We ran PET-MAD-S 1.6+D3(BJ) (machine-learned potential) on orthorhombic Ca₃SeC₃ (Cmmm, orthorhombic) and found that its conventional cell volume is 289.2 Å³ and its number of formula units Z is 2. We ran LDA on rhombohedral WSTe (R3m, rhombohedral) and found that its conventional cell volume (hexagonal axes) is 184.0 Å³ and its number of formula units Z is 3. When orthorhombic YNiC₂ (Amm2, orthorhombic) is calculated with LDA, the conventional cell volume is 92.16 Å³ and the number of atoms in the cell is 8. When cubic NdCu₂In (Fm-3m, cubic) is calculated with r²SCAN, the conventional cell volume (16 atoms) is 309.1 Å³.